DFT results

AlBeLiO3 in P63mc; r2SCAN meta-GGA; unit-cell volume (Z = 2): 91.68 Å³; volume per atom: 7.640 Å³
PtIr in R-3m; TM; unit-cell volume (hexagonal axes): 87.30 Å³; number of formula units Z: 3
Ag4EuSb2 in R-3m; HSE06 hybrid DFT; unit-cell volume (hexagonal axes): 491.0 Å³; number of atoms in the cell: 21
AlGa3P2Sb2 in R3m; DFT-LDA; unit-cell volume (hexagonal axes): 570.3 Å³; number of atoms in the cell: 24; volume per atom: 23.76 Å³